DFT results

At the DFT-r2SCAN level, Nb2RuMo2Te4 (P4/m) shows a density of 5.91 g/cm³, an energy above competing phases of 104 meV/atom, a cohesive energy of 4.68 eV/atom and a states at Fermi level of 0.47 per eV per atom. At the r²SCAN+D4 level, SeTeW (P-3m1) shows a density of 9.29 g/cm³. At the DFT-r2SCAN level, CuN2Sr3 (C2/c) shows a density of 4.47 g/cm³. At the r²SCAN+rVV10 level, Ge23Sb11S66 glass (remark: a learned potential made the glass) shows a density of 2.999 g/cm³, a Young's modulus of 15.1 GPa, a mean coordination of 2.59, a mean bond length of 2.296 Å and a formation energy of -0.258 eV/atom. According to DFT-r2SCAN, Ti3Se4 (C2/m) has a density of 5.41 g/cm³. According to DFT-r2SCAN, ClFO6S2Sc2 (Pm) has a density of 2.623 g/cm³, a mean distance to the nearest neighbour of 1.713 Å, a lattice constant a of 4.894 Å, a lattice constant b of 6.528 Å, a lattice constant c of 6.065 Å and a β of the conventional cell of 95.77 °. At the r²SCAN+rVV10 level, amorphous Sc50Ta50 oxide (remark: a learned potential made the glass) shows a density of 6.59 g/cm³. According to r²SCAN+rVV10, Ge21As20S59 glass (remark: a learned potential made the glass) has a density of 3.013 g/cm³, a Young's modulus of 15.739 GPa, a mean coordination of 2.613, a mean bond length of 2.273 Å and a formation energy of -0.200 eV/atom.